DFT-r2SCAN predicts that EuY2F8 (Cm) has a mean Bader charge (Eu) of 1.74 e, a mean Bader charge (Y) of 2.41 e and a mean Bader charge (F) of -0.82 e. DFT-r2SCAN predicts that MgRhPt2 (P4/mmm) has an interband ε2 (0.5 eV) of 65, an interband ε2 (0.75 eV) of 54, an interband ε2 (1 eV) of 57, an interband ε2 (1.25 eV) of 52, an interband ε2 (1.5 eV) of 41 and an interband ε2 (2 eV) of 19. DFT-HSE06 gives ramsdellite MnO2 a calculated least direct gap of 3.04 eV. Measurements on MnO2 (β, P42/mnm) find a band gap of 0.26 eV. r2SCAN+rVV10 gives amorphous SnO2-ZnO (44 mol% ZnO, balance SnO2) (remark: a learned potential made the glass; this method failed its lab check; its conductivities tend to be low) a Allen-Feldman thermal conductivity (600 K) of 0.937 W/(m K).